{"compound": "tetragonal CdHgTe2", "space_group": "P-4m2", "method": "LDA", "unit cell volume [Å³]": 131.6, "number of formula units Z": 1, "volume per atom [Å³]": 32.90}
{"compound": "trigonal CsK2ScP2O8", "space_group": "P-3m1", "method": "LDA", "unit cell volume [Å³]": 195.3, "number of atoms in the cell": 14}
{"compound": "tetragonal ordered K0.25Rb0.75MgBi", "space_group": "I4mm", "method": "PBEsol0", "unit cell volume [Å³]": 822.7, "number of atoms in the cell": 24, "volume per atom [Å³]": 34.28}
{"compound": "Ga6Se5S", "space_group": "Cm", "method": "PET-OMat-S+D3(BJ) (machine-learned potential)", "unit cell volume (24 atoms) [Å³]": 578.6}
{"compound": "rhombohedral Mg2Pd3Si", "space_group": "R-3m", "method": "r²SCAN", "unit cell volume (hexagonal axes) [Å³]": 287.5, "number of atoms in the cell": 18}
{"compound": "tetragonal LaRuGa3", "space_group": "I4mm", "method": "PET-OMat-S (machine-learned potential)", "unit cell volume (10 atoms) [Å³]": 203.5, "volume per atom [Å³]": 20.35}
{"compound": "orthorhombic CdAlNO", "space_group": "Pmc21", "method": "HSE", "unit cell volume [Å³]": 102.3, "number of formula units Z": 2}
{"compound": "cubic K2PdF6", "space_group": "Fm-3m", "method": "r²SCAN", "unit cell volume (36 atoms) [Å³]": 548.7, "volume per atom [Å³]": 15.24}